With MACE-MPA-0 (machine-learned potential), we obtain for Li2InGaTe4 (I-42m) a unit cell volume of 509.6 Å³ and a number of formula units Z of 2.
With MACE-MPA-0 (machine-learned potential), we obtain for rock-salt ZnO (Fm-3m) a volume of the conventional unit cell (Z = 4) of 81.43 Å³ and a volume per atom of 10.18 Å³.
With DFT (r2SCAN), we obtain for trigonal Ga<sub>2</sub>Al<sub>4</sub>P<sub>3</sub>As<sub>3</sub> (P3m1, no. 156) a cell volume (12 atoms) of 259.6 Å³ and a volume per atom of 21.63 Å³.
Calculations on orthorhombic Hf<sub>2</sub>TiNbN<sub>4</sub> (Pmmm, no. 47) with PET-OMat-S (machine-learned potential) yield a unit cell volume (8 atoms) of 88.26 Å³ and a volume per atom of 11.03 Å³.
Calculations on trigonal ordered GeGaBiSe<sub>0.25</sub>S<sub>0.75</sub> (P3m1, no. 156) with HSE06+D3 yield a cell volume V (16 atoms) of 443.4 Å³ and a volume per atom of 27.71 Å³.
With DFT (PBEsol), we obtain for monoclinic CdZnTe<sub>2</sub> (Cm, no. 8) a unit-cell volume of 494.0 Å³ and a number of formula units Z of 4.
Calculations on rhombohedral CrSiTe<sub>3</sub> (R-3, no. 148) with r²SCAN+rVV10 yield a conventional cell volume (hexagonal axes, 30 atoms) of 841.5 Å³.
With hybrid DFT (HSE06), we obtain for rhombohedral CdGaSbTe (R3m, no. 160) a volume of the conventional unit cell (hexagonal axes) of 383.2 Å³ and a number of atoms in the cell of 12.
With PET-OMAD-S (machine-learned potential), we obtain for trigonal YLuO<sub>3</sub> (P-3m1, no. 164) a unit cell volume (Z = 2) of 128.3 Å³.
With DFT (r2SCAN), we obtain for cubic ZrCu<sub>2</sub>Zn (Fm-3m, no. 225) a unit cell volume of 233.8 Å³ and a number of atoms in the cell of 16.
Calculations on Ba3Ca3Sr2Ta4O18 (P-6) with DFT (r2SCAN) yield a unit cell volume of 470.8 Å³, a number of atoms in the cell of 30 and a volume per atom of 15.69 Å³.
With DFT (LDA), we obtain for rhombohedral Ba<sub>4</sub>N<sub>2</sub>FI (R-3m, no. 166) a unit cell volume (hexagonal axes) of 606.5 Å³, a number of atoms in the cell of 24 and a volume per atom of 25.27 Å³.